Calculated properties

Crystal  Space group  Theory  Remark  Result
strontium lithium gold phosphide (Sr₂LiAuP₂)  Pmm2  DFT (r2SCAN)  -  cell volume (12 atoms) 274.5 Å³; volume per atom 22.87 Å³
RuIr  P4/mmm  revPBE  -  cell volume (Z = 1) 28.42 Å³; volume per atom 14.21 Å³
YbTiN2  R-3m  DFT (r2SCAN)  -  cell volume V (hexagonal axes, Z = 3) 135.2 Å³
intermetallic Sr₄RhCu₃  Pmm2  DFT (r2SCAN)  -  cell volume V 220.4 Å³; number of formula units Z 1; volume per atom 27.55 Å³
Li5PS  P4/mmm  SCAN  doubtful: the cell isn't fully relaxed  unit cell volume 97.46 Å³; number of formula units Z 1
Cr1 Ge1 O1 S1  Cm  DFT (r2SCAN)  -  cell volume V 141.0 Å³; number of atoms in the cell 8
Al2 Bi1 Sb1  I4̄2d  DFT (r2SCAN)  -  unit cell volume (16 atoms) 492.7 Å³
S2 Se8 Sn3 Zr2  P3m1  HSE06+D3  -  cell volume (Z = 1) 386.3 Å³